Crystal  Symmetry  Functional  Result
K4Li2TiGe4O13  P4nc  r²SCAN  mean Bader charge (K) 0.87 e; mean Bader charge (Li) 0.89 e; mean Bader charge (Ti) 2.29 e; mean Bader charge (Ge) 2.43 e; mean Bader charge (O) -1.33 e
HfVZn4  F-43m  r²SCAN  mean Bader charge (Hf) 1.33 e; mean Bader charge (V) 0.65 e; mean Bader charge (Zn) -0.49 e
alpha-Ce  Fm-3m  r²SCAN  mean Bader charge (Ce) 0.00 e
RbNa2GaO3  Cmcm  r²SCAN  mean Bader charge (Rb) 0.80 e; mean Bader charge (Na) 0.86 e; mean Bader charge (Ga) 1.82 e; mean Bader charge (O) -1.45 e